Computed values

Calculations on β-Al0.5In0.5GaO3/β-Ga2O3 on a (001) β-Al0.5In0.5GaO3 substrate with a dielectric-dependent hybrid + spin-orbit coupling yield an Ec(second layer) - Ec(first layer) of -0.0885 eV, a theoretical bandgap of the first layer of 4.66 eV and a theoretical bandgap of the second layer of 4.70 eV. With HSE06 + spin-orbit coupling, we obtain for InGaP (56.25% In)/AlGaAs (43.75% Al) on a (110) GaAs substrate an Ec(second layer) - Ec(first layer) of 0.261 eV, an Ev(first layer) - Ev(second layer) of -0.191 eV, a theoretical bandgap of the first layer of 1.851 eV and a theoretical bandgap of the second layer of 1.921 eV. With HSE06 + spin-orbit coupling, we obtain for In0.8125Al0.125Ga0.0625As/AlAsSb (75% Sb) on a (001) In0.875Al0.125As substrate an Ec(second layer) - Ec(first layer) of 1.08 eV, an Ev(first layer) - Ev(second layer) of -0.160 eV, a theoretical bandgap of the first layer of 0.559 eV and a theoretical bandgap of the second layer of 1.47 eV. Calculations on Si0.375Ge0.53125Sn0.09375/Si on a (001) Si0.75Ge0.25 substrate with HSE06 + spin-orbit coupling yield an Ec(second layer) - Ec(first layer) of -0.318 eV, an Ev(first layer) - Ev(second layer) of 0.785 eV, a theoretical bandgap of the first layer of 0.495 eV and a theoretical bandgap of the second layer of 0.961 eV. Calculations on AlAs/GaAs on a (001) Al0.3125Ga0.6875As substrate with HSE06 + spin-orbit coupling yield an Ec(second layer) - Ec(first layer) of -0.0935 eV, an Ev(first layer) - Ev(second layer) of -0.593 eV, a theoretical bandgap of the first layer of 1.98 eV and a theoretical bandgap of the second layer of 1.29 eV. Experiment gives the interface of GaAs with AlAs a conduction band offset of 0.29 eV (AlAs's edge is the higher, 300 K) and a valence band offset of 0.5 eV (in size). With HSE06 + spin-orbit coupling, we obtain for GaAs0.375P0.625/AlP on Al0.5625Ga0.4375As(110) an Ec(second layer) - Ec(first layer) of -0.322 eV, an Ev(first layer) - Ev(second layer) of 0.706 eV, a theoretical bandgap of the first layer of 1.657 eV and a theoretical bandgap of the second layer of 2.041 eV. Calculations on CdTe/Cd0.875Mg0.125Se0.125Te0.875 on a (001) CdTe substrate with HSE06 + spin-orbit coupling yield an Ec(second layer) - Ec(first layer) of -0.040 eV, an Ev(first layer) - Ev(second layer) of 0.091 eV, a theoretical bandgap of the first layer of 1.266 eV and a theoretical bandgap of the second layer of 1.318 eV. Calculations on GaAs0.25Sb0.75/In0.0625Al0.9375As on In0.277Al0.723As(110) with HSE06 + spin-orbit coupling yield an Ec(second layer) - Ec(first layer) of 0.124 eV, an Ev(first layer) - Ev(second layer) of 1.33 eV, a theoretical bandgap of the first layer of 0.469 eV and a theoretical bandgap of the second layer of 1.92 eV. Calculations on K0.5Ag0.5TaO3/AgTaO3 on a (001) AgTaO3 substrate with a dielectric-dependent hybrid + spin-orbit coupling (remark: this method failed a lab check: barrier for electrons) yield an Ec(second layer) - Ec(first layer) of 0.107 eV. Calculations on In0.25Al0.75As0.8125P0.1875/AlGaAs (18.75% Al) on a (001) GaAs substrate with HSE06 + spin-orbit coupling yield an Ec(second layer) - Ec(first layer) of -0.002 eV, an Ev(first layer) - Ev(second layer) of -0.319 eV, a theoretical bandgap of the first layer of 1.855 eV and a theoretical bandgap of the second layer of 1.534 eV. With HSE06 + spin-orbit coupling, we obtain for AlSb/GaSb on a (110) GaSb substrate an Ec(second layer) - Ec(first layer) of -0.417 eV, an Ev(first layer) - Ev(second layer) of -0.422 eV, a theoretical bandgap of the first layer of 1.43 eV and a theoretical bandgap of the second layer of 0.593 eV. As measured, the interface of GaSb with AlSb has a conduction band offset of 0.5 eV (AlSb's edge is the higher, superlattice) and a valence band offset of 0.4 eV (GaSb's edge is the higher, superlattice). Calculations on β-Ga2O3/β-Al0.75Ga1.25O3 on β-Ga2O3(001) with a dielectric-dependent hybrid + spin-orbit coupling yield an Ec(second layer) - Ec(first layer) of 0.633 eV, a theoretical bandgap of the first layer of 5.041 eV and a theoretical bandgap of the second layer of 5.714 eV. With HSE06 + spin-orbit coupling, we obtain for In0.1875Al0.625Ga0.1875As/MgS0.875Te0.125 on In0.5Ga0.5P(110) (remark: this method failed a lab check: barrier for electrons) an Ec(second layer) - Ec(first layer) of 0.218 eV. Calculations on InGaSb (25% In)/InAs on a (001) AlSb substrate with HSE06 + spin-orbit coupling yield an Ec(second layer) - Ec(first layer) of -0.744 eV, an Ev(first layer) - Ev(second layer) of 0.573 eV, a theoretical bandgap of the first layer of 0.346 eV and a theoretical bandgap of the second layer of 0.175 eV. With HSE06 + spin-orbit coupling, we obtain for GaN/InGaN (37.5% In) on a (0001) ZnO substrate an Ec(second layer) - Ec(first layer) of -0.867 eV, a theoretical bandgap of the first layer of 3.036 eV and a theoretical bandgap of the second layer of 1.871 eV. With HSE06 + spin-orbit coupling, we obtain for Al0.9375Ga0.0625As0.75P0.25/Al0.875Ga0.125As0.875P0.125 on a (001) GaAs substrate an Ec(second layer) - Ec(first layer) of 0.102 eV, an Ev(first layer) - Ev(second layer) of -0.075 eV, a theoretical bandgap of the first layer of 1.936 eV and a theoretical bandgap of the second layer of 1.964 eV.